DFT results

At the DFT-LDA level, ordered Na0.75Li0.25S (No. 164) shows a unit cell volume (8 atoms) of 153.3 Å³.
At the DFT (r2SCAN) level, C1 Sc3 Sn1 (No. 221) shows a unit cell volume of 92.51 Å³ and a number of formula units Z of 1.
According to DFT (r2SCAN), ZrS (P4/nmm) has a unit cell volume of 72.04 Å³ and a number of formula units Z of 2.
According to DFT (PBEsol), Cu2 O3 Pb1 (No. 59) has a unit cell volume of 167.3 Å³ and a number of formula units Z of 2.